DFT results

When Sc4CTe2Se (No. 10) is calculated with r2SCAN meta-GGA, the average interband contribution to Im(ε) in the 800–2500 nm range is 12.
When Sr2Zn5Sn3 (Ibam) is calculated with r2SCAN meta-GGA, the average interband contribution to Im(ε) in the 800–2500 nm range is 29.
When CsPtSn2 (No. 63) is calculated with r2SCAN meta-GGA, the average interband contribution to Im(ε) in the 800–2500 nm range is 17.
When NdIrP (No. 109) is calculated with r2SCAN meta-GGA, the average interband contribution to Im(ε) in the 800–2500 nm range is 25.
We ran r2SCAN meta-GGA on Ba2Sr3Ga5Sn (P-6m2) and found that its average interband contribution to Im(ε) in the 800–2500 nm range is 25.
We ran r2SCAN meta-GGA on VFe6Al (No. 123) and found that its average interband contribution to Im(ε) in the 800–2500 nm range is 43.
We ran r2SCAN meta-GGA on ScRh6P4 (P-6) and found that its average interband contribution to Im(ε) in the 800–2500 nm range is 27.
We ran r2SCAN meta-GGA on Ba2ZnIn3Al4 (No. 115) and found that its average interband contribution to Im(ε) in the 800–2500 nm range is 24.
We ran r2SCAN meta-GGA on Sc2VC3 (Pbam) and found that its average interband contribution to Im(ε) in the 800–2500 nm range is 25.
We ran r2SCAN meta-GGA on V2RhAu (No. 123) and found that its average interband contribution to Im(ε) in the 800–2500 nm range is 44.
We ran r2SCAN meta-GGA on MgHf2P3 (No. 164) and found that its average interband contribution to Im(ε) in the 800–2500 nm range is 10.
We ran r2SCAN+rVV10 on Ce2Sb (No. 139) and found that its average interband contribution to Im(ε) in the 800–2500 nm range is 28.
When La2Pd4Cu3 (No. 64) is calculated with r2SCAN meta-GGA, the average interband contribution to Im(ε) in the 800–2500 nm range is 30.
When ZrRh4Zn3 (No. 166) is calculated with r2SCAN meta-GGA, the average interband contribution to Im(ε) in the 800–2500 nm range is 28.
When Ag2Au5Ge2 (No. 2) is calculated with r2SCAN meta-GGA, the average interband contribution to Im(ε) in the 800–2500 nm range is 61.
We ran r2SCAN+rVV10 on La3PtSe2 (Immm) and found that its average interband contribution to Im(ε) in the 800–2500 nm range is 11.
When Ti4SiB (P4/mcc) is calculated with r2SCAN meta-GGA, the average interband contribution to Im(ε) in the 800–2500 nm range is 31.
When La3Al4 (Immm) is calculated with r2SCAN meta-GGA, the average interband contribution to Im(ε) in the 800–2500 nm range is 31.
We ran r2SCAN meta-GGA on Pt3Ga2 (No. 194) and found that its average interband contribution to Im(ε) in the 800–2500 nm range is 41.
We ran r2SCAN meta-GGA on ScRu2Si2 (No. 139) and found that its average interband contribution to Im(ε) in the 800–2500 nm range is 24.
When Ti2GeN (No. 194) is calculated with r2SCAN meta-GGA, the average interband contribution to Im(ε) in the 800–2500 nm range is 33.
We ran r2SCAN meta-GGA on HfTiMn2 (No. 123) and found that its average interband contribution to Im(ε) in the 800–2500 nm range is 20.
We ran r2SCAN meta-GGA on Co2ZnGa (No. 139) and found that its average interband contribution to Im(ε) in the 800–2500 nm range is 28.
We ran r2SCAN meta-GGA on Ta3Ni4Si4 (Immm) and found that its average interband contribution to Im(ε) in the 800–2500 nm range is 25.
We ran r2SCAN meta-GGA on Pt2HfIn (P63/mmc) and found that its average interband contribution to Im(ε) in the 800–2500 nm range is 16.
We ran r2SCAN meta-GGA on Lu4CoB13 (No. 128) and found that its average interband contribution to Im(ε) in the 800–2500 nm range is 33.
We ran r2SCAN meta-GGA on Ba2Mg3AlGe4 (No. 115) and found that its average interband contribution to Im(ε) in the 800–2500 nm range is 8.4.
We ran r2SCAN meta-GGA on Sc2Ru3Ga3 (No. 47) and found that its average interband contribution to Im(ε) in the 800–2500 nm range is 39.
When Hf2PtP (No. 11) is calculated with r2SCAN meta-GGA, the average interband contribution to Im(ε) in the 800–2500 nm range is 31.
We ran r2SCAN meta-GGA on Sc2PtSe (No. 63) and found that its average interband contribution to Im(ε) in the 800–2500 nm range is 12.
We ran r2SCAN meta-GGA on BaAg6Ge2 (No. 123) and found that its average interband contribution to Im(ε) in the 800–2500 nm range is 31.
When TiPd12Sn3 (No. 123) is calculated with r2SCAN meta-GGA, the average interband contribution to Im(ε) in the 800–2500 nm range is 48.